We ran r²SCAN+U on PdCoTeO6 (P-31c) and found that its Te 5p orbital occupancy per atom is 1.2, its VBM-referenced center of mass of the occupied Te 5p partial DOS is -6.00 eV, its O 2p orbital occupancy per atom is 5.0 and its VBM-referenced center of mass of the occupied O 2p partial DOS is -3.30 eV.